Within r2SCAN+U, perovskite HoCrO3 is found to have a phonon entropy at 50 K of 5.5 J/(mol K), a phonon entropy at 100 K of 21.0 J/(mol K), a phonon entropy at 200 K of 57.5 J/(mol K), a phonon entropy at 298 K of 91.5 J/(mol K), a phonon entropy at 600 K of 166.0 J/(mol K) and a phonon entropy at 1000 K of 226.5 J/(mol K). SrBiMnFeO6 [R3] was studied in r2SCAN+U, where its phonon entropy at 50 K equals 16 J/(mol K), its phonon entropy at 100 K equals 56 J/(mol K), its phonon entropy at 200 K equals 143 J/(mol K), its phonon entropy at 298 K equals 216 J/(mol K), its phonon entropy at 600 K equals 370 J/(mol K) and its phonon entropy at 1000 K equals 493 J/(mol K).